* Mo2VS6 in C2/m: PBEsol+DMFT largest lasting moment of a d shell in the paramagnet 0.417 μB, largest instantaneous moment of a d shell 1.783 μB, mass enhancement of the quasiparticles 1.336
* BaAuGa in P213, (100)-oriented surface, terminated by Ga over Ba: DFT (r2SCAN) outer atoms move out from slab middle (Ga) -0.05 Å
* Rh3Al in P4/mbm, lead incorporated on the aluminum sublattice, on 1 of 8 sublattice sites: DFT-PBEsol substitution energy 2.63 eV
* hexagonal CdS (10-10)/rhombohedral CaGa2As2 (11-20) interface: r2SCAN+rVV10 work of separation 0.680 J/m², shortest distance across 2.37 Å, interface dipole 0.774 eV